DFT results

Li2TaNbO4 [P-6m2], at 300 K / DFT-r2SCAN / phononic part of the thermal conductivity: 20 W/m·K / isotopically pure κph: 20 W/m·K / phonon thermal conductivity for a grain size of 100 nm: 15 W/m·K / lattice thermal diffusivity: 6.2 mm²/s / volumetric heat capacity at constant volume: 3.27 MJ/(m³ K) / Cv-weighted anharmonic phonon linewidth as % of frequency: 1.6
Ni4 O9 Ta2 [P-3c1], at 600 K / r²SCAN+U / ω at 50% κph accumulation (100 nm grains): 66 1/cm / ω at 90% κph accumulation (100 nm grains): 185 1/cm
Ba3 Fe1 O9 Sn2 [P-3m1], -1.6% uniaxial strain along [11-20] / DFT-r2SCAN / DOS within ~0.4 eV of EF: 0.098 states/eV per atom / spin polarisation near the Fermi level: 80.30 % / largest atomic spin magnetic moment: 3.487 μ_B / E_strain: 2.330 meV atom⁻¹ / uniaxial stress (+ tensile, − compressive): -3.201 GPa
C15H15NO5 [P-1] / r²SCAN+rVV10 / formation energy from the elements: -0.3 eV per atom
Hf3Mn2Pt [P4/mmm] / DFT-r2SCAN / imaginary dielectric function ε2 (interband only) at 0.5 eV: 25 / imaginary dielectric function ε2 (interband only) at 0.75 eV: 29 / imaginary dielectric function ε2 (interband only) at 1 eV: 32 / imaginary dielectric function ε2 (interband only) at 1.25 eV: 38 / imaginary dielectric function ε2 (interband only) at 1.5 eV: 31 / imaginary dielectric function ε2 (interband only) at 2 eV: 23
cubic sodium chlorate / DFT-r2SCAN / square root of the per-axis mean-square displacement (MSD) of Na at 298 K: 0.142 Å / square root of the per-axis mean-square displacement (MSD) of Cl at 298 K: 0.116 Å / square root of the per-axis mean-square displacement (MSD) of O at 298 K: 0.151 Å
beta-NiB4O7, B-site Ge (Ge_B) (site 2 of 2), 6.25% Ge / DFT-PBEsol / total magnetization of the cell: 7 μ_B / largest atomic spin magnetic moment: 1.480 μ_B
1T-CrTe2 [P-3m1] / RPBE / volume per atom: 36 Å3/atom
scheelite-type NaLaMo2O8 [I-4] / DFT-r2SCAN / EFG tensor eigenvalue Vzz for Na: -0.33 ×10²¹ V/m² / quadrupole asymmetry parameter for sodium: 0.00 / Na quadrupolar coupling magnitude: 0.821 MHz / max. NQR freq. (Na): 0.411 MHz / EFG tensor eigenvalue Vzz for La: -7.51 ×10²¹ V/m² / quadrupole asymmetry parameter for lanthanum: 0.00
Mo1 S2 Se2 W1 [P-6m2], W-site Cr (Cr_W), in the growth that favours it most / r²SCAN+rVV10 with HSE06 band edges / energy of defect formation with the Fermi level at the gap centre: 1.01 eV
C1 La4 Sb2 [I4/mmm] / r²SCAN+rVV10 / average interband contribution to Im(ε) in the 800–2500 nm range: 13
Mg2PbSiSb4 [I-4], +0.8% biaxial strain in the (001) plane / optB88-vdW / volume per atom: 34 Å3/atom